formula	symmetry	method	V/N [Å3/atom]
Ba2AgInO4	P4/mmm	r2SCAN	19